crystal; space group; system; experimental value; method; remark; result
hexagonal As1 Au1 N2 V4(11-20) slab; #187; slab thickness = 6.0 Å; -; WC; -; work function 4.1 eV
film of Mg3Nb6O11(01-12) [P-3m1] on InGaSb2(001) [P-4m2] [zincblende (100)]; -; -; -; r2SCAN+rVV10; -; shortest interatomic distance across the interface 2.11 Å
Mn8N; I4/mmm; -; -; r2SCAN meta-GGA; -; N magnetic moment 0.05 Bohr magnetons
trigonal Ag1 Ba6 Ir1; #163; -; -; r2SCAN meta-GGA; -; "mean Bader charge on barium atoms 0.67 e; mean Bader charge on iridium atoms -2.38 e; mean Bader charge on silver atoms -1.60 e"
ScMgIn6; P4/mmm; -; -; r2SCAN meta-GGA; -; "N_3d(EF) of Sc in states/(eV·Sc atom) 1.14; N_5s(EF) of In in states/(eV·In atom) 0.14; N_5p(EF) of In in states/(eV·In atom) 0.31"
hexagonal In4 Mg6 Sr1; #187; -; -; r2SCAN meta-GGA; -; atomic volume 25 Å³/atom
beta-gallium sesquioxide; #12; -; electronic permittivity = 3.57 (β); BLYP; -; ion-clamped dielectric constant 4.23
triclinic Fe2 Li2 O5 Ti1; #1; -; -; r2SCAN+U; -; separation of the two highest valence bands in the VBM spin channel 0.06 eV
orthorhombic C2 Ca2 Co1 N2; #72; -; -; r2SCAN meta-GGA; -; g(EF) 0.26 per eV per atom
Ti3Al0.75In0.25C; #221; configurationally random alloy; -; r2SCAN meta-GGA; -; "average nearest-neighbor distance d(Ti–Al) 2.94 Å; average nearest-neighbor distance d(Ti–In) 3.00 Å"
orthorhombic Ba11 Sr3; #71; -; -; r2SCAN meta-GGA; -; mass density 3.23 g/cm3
trigonal Mg3 Pd4 Y2; #164; -; -; r2SCAN meta-GGA; -; "lightness (L*) 77; a* value -1; CIELAB b* 14; C* (CIELAB color) 14"
Pb5S2I6; C2/m; -; optical gap = 2.0 eV (single crystal, 298 K, approximate value, reflectance); MS2; -; calculated Eg (direct) 2.05 eV
RbAuSb; Imma; -; -; r2SCAN+rVV10; -; bandgap calculated with spin–orbit coupling (SOC) 0.00 eV
orthorhombic As1 Cd1 P1 Si1; #24; -; -; r2SCAN shifted to the HSE06 gap; -; "refractive index na at 589 nm 3.62; n (E ∥ b, λ = 589 nm) 3.62; real part of the refractive index for E ∥ c at 589 nm 3.66"
tetragonal Ag5 Sc4 Y1; #123; -; -; r2SCAN meta-GGA; -; "average QTAIM atomic volume of Y 17.1 Å³; average QTAIM atomic volume of Sc 12.2 Å³; average QTAIM atomic volume of Ag 28.2 Å³"
BaZnPF; P4/nmm; Zn on Ba's site, in the growth that favours it most; -; r2SCAN with HSE06 band edges; -; defect formation energy E^f for a mid-gap Fermi level 2.44 eV
TlYS2; R-3m; -; -; DD-RSH-CAM with spin-orbit coupling; -; calculated electronic band gap 2.2 eV
trigonal Ag1 Mo2 O8 Sc1; #164; conduction electrons; -; r2SCAN + SOC; -; "thermoelectric power (TEP) at 300 K with doping of 1e+18 per cubic centimetre -705 μV/K; thermoelectric power (TEP) at 300 K with doping of 1e+19 per cubic centimetre -507 μV/K; thermoelectric power (TEP) at 300 K with doping of 1e+20 per cubic centimetre -312 μV/K; thermoelectric power (TEP) at 300 K with doping of 1e+21 per cubic centimetre -138 μV/K"
ZrPdPt; Cmcm; -; -; r2SCAN meta-GGA; -; atomic volume 17 Å³/atom
triclinic C6 Ca3 Fe1 Mg2 O18; #2; -; -; r2SCAN+U; -; "formation energy relative to the convex hull 0.0 meV per atom; mass density 3.01 g/cm3"
ScBC; Immm; -; -; r2SCAN meta-GGA; -; "real dielectric function ε1(633 nm) -2.2; imaginary part of the dielectric function at 633 nm 19"
trigonal Cl2 Fe1 Mn1 Y2; #156; -; -; r2SCAN+rVV10; -; "visible transmittance T_vis at a film thickness of 10 nm 44 %; hyperbolic bandwidth 0.05 eV; average interband contribution to Im(ε) in the 800–2500 nm range 8.6"
HfTiMoPd; P4mm; +1.2% biaxial strain in the (001) plane; -; PET-OMat-S (machine-learned potential); -; "E(ε) − E(0) 3.946 meV per atom; mean in-plane normal stress in the tension-positive convention 3.016 GPa"
monoclinic Pt1 Se1 Te2 Y4; #10; -; -; r2SCAN+rVV10; -; "dip position in the reflection spectrum 620 nm; reflectivity at the dip 25 %"
trigonal ZrW2O8 (zirconium tungstate); #164; holes; -; r2SCAN + SOC; -; "thermoelectric power (TEP) at 900 K with doping of 1e+18 per cubic centimetre 885 μV/K; thermoelectric power (TEP) at 900 K with doping of 1e+19 per cubic centimetre 687 μV/K; thermoelectric power (TEP) at 900 K with doping of 1e+20 per cubic centimetre 488 μV/K; thermoelectric power (TEP) at 900 K with doping of 1e+21 per cubic centimetre 290 μV/K"
orthorhombic In3 Mg2 Sn1; #69; -; -; r2SCAN meta-GGA; -; "In–In nearest-neighbor distance 3.05 Å; shortest Mg–Sn distance 3.08 Å; shortest Mg–In distance 3.10 Å"
monoclinic Pt1 S2 Se2 Ti1; #6; -; -; DFT-LDA; -; "calculated max. energy gap near EF 0.395 eV; calculated HOMO-LUMO gap 0.395 eV"
Sc2SnSe; Pmmn; -; -; r2SCAN meta-GGA; -; "plasma energy ħω_p 2.57 eV; root-mean-square Fermi velocity 4.68 ×10⁵ m/s; product of electrical resistivity ρ and carrier mean free path λ 37.9 ×10⁻¹⁶ Ω m²; smallest principal plasma frequency 1.75 eV; max. plasma freq. 2.98 eV; ρ × λ (best axis) 27.5 ×10⁻¹⁶ Ω m²"
orthorhombic Ca1 In2 Pt1; #63; -; -; PBEsol + SOC; -; "critical temperature for superconductivity with Coulomb parameter μ* = 0.10 0.00 K; critical temperature for superconductivity with Coulomb parameter μ* = 0.16 0.00 K"
tetragonal In1 P1 Pd5; #123; in the unit cell of Ni5InP; -; HSE06 hybrid DFT; -; calculated electronic band gap 0.0 eV
hexagonal Mn6 Sc1 Sn6; #191; antimony incorporated on the tin sublattice (site 3 of 3), 1/18 substitution; -; r2SCAN meta-GGA; doubtful; total spin magnetic moment of the cell 59.13 Bohr magnetons